Calculations on GeSiO4 (P-421m) with PET-OMAD-S (machine-learned potential) yield a volume of the conventional unit cell (12 atoms) of 103.3 Å³ and a volume per atom of 8.612 Å³.

Calculations on BaPtZn (P63/mmc) with r2SCAN-L yield a unit cell volume of 158.1 Å³ and a number of atoms in the cell of 6.

With HSE06, we obtain for AgCuGa₂Pt₄ (#65) a unit-cell volume of 234.8 Å³ and a number of atoms in the cell of 16.

With r²SCAN, we obtain for K₂P₂Pt (#63) a unit cell volume (20 atoms) of 491.8 Å³.

With r²SCAN, we obtain for C₄Hf₂TaV₃ (#5) a unit cell volume of 250.1 Å³, a number of formula units Z of 2 and a volume per atom of 12.50 Å³.

With HSE06, we obtain for GeLuTi (#129) a cell volume V of 120.1 Å³ and a number of formula units Z of 2.

Calculations on LuScSe₂ (#164) with PET-OMat-S (machine-learned potential) yield a unit cell volume (16 atoms) of 345.7 Å³.

Calculations on Pt4Ni5PdCu2 (I4mm) with EAM (force field) yield a volume of the conventional unit cell (24 atoms) of 300.6 Å³ and a volume per atom of 12.52 Å³.

With r2SCAN+U, we obtain for VO2 (C2/m) a cell volume V (18 atoms) of 173.0 Å³ and a volume per atom of 9.610 Å³.

Calculations on La3RuSn (Pm-3m) with optPBE-vdW yield a cell volume of 163.9 Å³, a number of atoms in the cell of 5 and a volume per atom of 32.78 Å³.

Calculations on Al₄LaSc₃ (#51) with r²SCAN yield a cell volume V of 342.2 Å³, a number of formula units Z of 2 and a volume per atom of 21.39 Å³.

Calculations on Cu₄S₅Sn (#82) with PBEsol yield a unit cell volume (20 atoms) of 366.8 Å³.

Calculations on Al₂MgSi₂ (#164) with r²SCAN yield a cell volume V (Z = 1) of 95.05 Å³.

With SevenNet-l3i5 (machine-learned potential), we obtain for SiSn (#187) a unit cell volume of 112.7 Å³ and a number of formula units Z of 2.

Calculations on YCr3(BO3)4 (R32) with r2SCAN+U yield a cell volume V (hexagonal axes) of 582.0 Å³, a number of formula units Z of 3 and a volume per atom of 9.700 Å³.

Calculations on CoC6O2N6H8 (C2/m) with r2SCAN+rVV10 yield a cell volume V of 476.6 Å³, a number of formula units Z of 2 and a volume per atom of 10.36 Å³.

With vdW-DF-C09, we obtain for Hf3ZrC (Pm-3m) a unit cell volume of 93.09 Å³, a number of atoms in the cell of 5 and a volume per atom of 18.62 Å³.

Calculations on Ag₃In₂ (#12) with MACE-MPA-0 (machine-learned potential) yield a conventional cell volume of 217.4 Å³, a number of formula units Z of 2 and a volume per atom of 21.74 Å³.

With r2SCAN+D4, we obtain for ScTe₂ (#164) a unit-cell volume (Z = 1) of 91.59 Å³.

Calculations on AsBr₅Cs₂ (#107) with r²SCAN yield a volume of the unit cell of 644.7 Å³, a number of formula units Z of 2 and a volume per atom of 40.29 Å³.

With PET-OMat-S (machine-learned potential), we obtain for Li₂NPPb (#123) a unit cell volume of 78.14 Å³ and a number of formula units Z of 1.

Calculations on HfO₆Pd₂ (#58) with r²SCAN yield a volume of the unit cell (Z = 2) of 201.2 Å³ and a volume per atom of 11.18 Å³.

Calculations on LaScPtNiZn4 (Amm2) with PBEsol yield a volume of the conventional unit cell (16 atoms) of 277.9 Å³.

Calculations on AgSr2LaSe4 (P2/m) with r²SCAN yield a volume of the conventional unit cell of 230.8 Å³ and a number of atoms in the cell of 8.

With r²SCAN, we obtain for Au₃Co₂Cu₅Fe₂ (#8) a volume of the unit cell (Z = 2) of 317.0 Å³ and a volume per atom of 13.21 Å³.

Calculations on FeLaSi (#129) with r²SCAN yield a volume of the conventional unit cell of 120.5 Å³ and a number of atoms in the cell of 6.

With MACE-MPA-0 (machine-learned potential), we obtain for Bi₄Ni (#125) a cell volume V (Z = 2) of 277.2 Å³ and a volume per atom of 27.72 Å³.

With optB88-vdW, we obtain for Cu (Fm-3m) a conventional cell volume (4 atoms) of 47.08 Å³ and a volume per atom of 11.77 Å³.

Calculations on Ga₃Y (#221) with r²SCAN yield a unit cell volume of 76.25 Å³ and a number of atoms in the cell of 4.

With r²SCAN, we obtain for Ca₂IrNi₂ (#15) a cell volume V (20 atoms) of 378.0 Å³ and a volume per atom of 18.90 Å³.

Calculations on B₄CO₄ (#82) with SevenNet-l3i5+D3(BJ) (machine-learned potential) yield a unit cell volume (18 atoms) of 118.3 Å³ and a volume per atom of 6.571 Å³.

Calculations on Cs2Ag2CrSe4 (Ibam) with r2SCAN+rVV10 yield a unit cell volume (Z = 4) of 1029 Å³.